MoPt6Al [P4/mmm] by r²SCAN -> volume magnetization μ_0M 0.12 T, electron spin polarisation at ε_F 44 %
SrLaCoO4 [I4mm], at 300 K by r2SCAN+U -> 50% thermal conductivity accumulation frequency at 100 nm grain size 99 cm⁻¹, 90% thermal conductivity accumulation frequency at 100 nm grain size 299 cm⁻¹
CaSc2O4 [Pnma] by r²SCAN -> electron density-of-states effective mass 1.1 m0, effective density of states in the conduction band at room temperature 3e+19 cm⁻³, energy distance from the lowest conduction band to the next 0.20 eV, effective hole mass 2.2 m0, DOS effective mass m*_DOS (holes) 2.8 m0, N_v at room temperature 1.2e+20 cm⁻³
Ni4CuZn [Cmmm] by r²SCAN -> Bader volume averaged over Ni sites 11.0 Å3, Bader volume averaged over Cu sites 11.2 Å3, Bader volume averaged over Zn sites 10.8 Å3
La4Pd3Cu [Pmm2] by r²SCAN -> volume-specific absorption cross-section σ_abs/V of a small sphere in H₂O (400–700 nm) 20 μm²/μm³, volume-specific absorption cross-section σ_abs/V of a small sphere in H₂O (700–1350 nm) 7.6 μm²/μm³
Zn3Ga3Sn [P6_3/mmc] by r²SCAN -> magnitude of the Ga quadrupole coupling constant 22.3 MHz, max. NQR freq. (Ga) 12.5 MHz
Fe6Ga2Al [C2/m] by r²SCAN -> average volume per atom 12.5 Å³ per atom
CaBiO3 [R3], pressure: 5 GPa by r²SCAN -> lowest zone-center optical phonon frequency (negative if imaginary) 106.5 cm⁻¹, average ε_∞ 4.722, zero-frequency electronic refractive index (directional average) 2.173, birefringence Δn (n_e − n_o) -0.004
CuI2Cl [P21/m] by r2SCAN+rVV10 -> energy above hull (E_hull) 68 meV/atom, atomisation energy per atom 2.38 eV per atom, ρ_calc 4.99 g/cc, formation energy E_f calculated with spin–orbit coupling (SOC) -0.295 eV per atom
TaW2Ga [P4/mmm] by HSE -> lowest zone-center optical phonon frequency (negative if imaginary) 120.7 cm⁻¹
4H-SiC(000-1)–ZrB12 interface by r²SCAN -> interface energy 1.37 J/m²
2H-CuInO2 [P63/mmc], at 600 K by r²SCAN -> a-axis κ_ph within one 100 nm crystallite 6.3 W/(m K), grain-interior phonon thermal conductivity parallel to b at 100 nm grain size 6.3 W/(m K), lattice thermal conductivity along the c axis within a single 100 nm grain 10 W/(m K)
Ho2Ti3Si4 [P41212] by r²SCAN -> Ho 5d PDOS per atom integrated over occupied states 2.4, Ho 5d-band center vs. E_F (occupied states) -2.46 eV, Ti 3d PDOS per atom integrated over occupied states 2.9, Ti 3d-band center vs. E_F (occupied states) -1.48 eV, Si 3p PDOS per atom integrated over occupied states 3.1, Si 3p-band center vs. E_F (occupied states) -2.76 eV
HfCu4In [F-43m] by r²SCAN -> bulk modulus 145 GPa
Pt2AgAu [P4mm] by r²SCAN -> mean atoms-in-molecules (AIM) charge on Pt -0.08 e, mean atoms-in-molecules (AIM) charge on Ag 0.23 e, mean atoms-in-molecules (AIM) charge on Au -0.07 e
BiSn4TeSe2 [P2/m] by r2SCAN+rVV10 -> PDOS(E_F) of bismuth 6s orbitals per eV per atom of Bi 0.020, PDOS(E_F) of bismuth 6p orbitals per eV per atom of Bi 0.77, PDOS(E_F) of tin 5s orbitals per eV per atom of Sn 0.18, PDOS(E_F) of tin 5p orbitals per eV per atom of Sn 0.22, PDOS(E_F) of tellurium 5s orbitals per eV per atom of Te 0.015, PDOS(E_F) of tellurium 5p orbitals per eV per atom of Te 0.23
monolayer ZrSe2 on W(111) by r2SCAN+rVV10 with HSE06 band edges (remark: this method failed a lab check: a barrier's change between two contacts, against spectra) -> n-SBH 0.354 eV, p-SBH 0.689 eV
Sc3GaO6 [R-3], 600 K by r²SCAN -> 50% thermal conductivity accumulation frequency at 100 nm grain size 101 cm⁻¹, 90% thermal conductivity accumulation frequency at 100 nm grain size 270 cm⁻¹
Ca2Au4Ga3Sb [P-4m2] by r²SCAN -> DOS(E_F) 0.44 per eV per atom
Cs3PmSb2O6 [P-3m1] by r2SCAN shifted to the HSE06 gap (remark: 4f levels left out) -> photon energy at which the direct absorption coefficient reaches 1 μm⁻¹ 3.94 eV, calculated absorption onset energy minus bandgap 0.01 eV, photon energy at which the direct absorption coefficient reaches 10 μm⁻¹ 4.30 eV, optical absorption coefficient for vertical transitions at a wavelength of 589 nm 0.00 per μm, ideal solar conversion efficiency of a 0.5 micron thick PV cell without phonon-assisted absorption 0.0 %
MgCdSe2 [R3m] by r2SCAN+rVV10 -> heat of formation -1.08 eV per atom
MgLa2Co2 [Cmmm], AFM, alternating (001) planes by GGA-PBEsol -> magnetic moment 0.00 μB/atom
Er2Mn2O7 pyrochlore by r2SCAN+U -> N_v at room temperature 2.4e+20 cm⁻³, energy separation to the next valence band of the same spin 0.00 eV, energy distance to the opposite-spin VBM 0.01 eV
Ta2Ni(110) grown on GaSb(110) by r2SCAN+rVV10 -> minimum atom–atom distance between film and substrate 2.58 Å, dipole potential step across the interface -0.506 eV
Pr3AsS5Cl2 [Cc], at 300 K by r²SCAN -> κ_lat (a axis) 0.86 W/(m K), κ_lat (b axis) 1.1 W/(m K), lattice thermal conductivity along [001] 1.4 W/(m K)
monolayer YOI stacked on monolayer TiNBr by r2SCAN+rVV10 with HSE06 band edges (remark: this method failed a lab check: barrier for holes) -> hole barrier from TiNBr into YOI -0.123 eV
Ta9O21(AsO4) [I-4] by r2SCAN shifted to the HSE06 gap -> ordinary-ray index of refraction at a wavelength of 589 nm 2.12, refractive index n_c at 589 nm 2.07
C6H12N2S4 [C2/m] by r2SCAN+rVV10 -> V_zz(N) -7.43 ×10²¹ V/m², nitrogen electric field gradient (EFG) asymmetry parameter 0.91, magnitude of the N quadrupole coupling constant 3.67 MHz, max. NQR freq. (N) 3.59 MHz
Sc3Ge2 [R-3] by r²SCAN -> DOS(E_F) 0.58 per eV per atom
Ba2RhPtBi4 [Amm2] by r2SCAN+rVV10 -> Bader volume averaged over Ba sites 28.7 Å3, Bader volume averaged over Rh sites 23.4 Å3, Bader volume averaged over Pt sites 27.1 Å3, Bader volume averaged over Bi sites 33.0 Å3
Ba2CaTeO6 [Fm-3m], O vacancy by r2SCAN with HSE06 band edges (remark: further charges may be stable) -> trap level E_t − E_v (2+/+) 2.13 eV, trap depth E_c − E_t (2+/+) 3.09 eV, trap level E_t − E_v (+/0) 2.36 eV, trap depth E_c − E_t (+/0) 2.86 eV
F-43m AlSb(110) on F-43m CuI(110) by r2SCAN+rVV10 (remark: not checked against measurements) -> hole barrier from AlSb into CuI 0.21 eV, electron barrier from CuI into AlSb -0.07 eV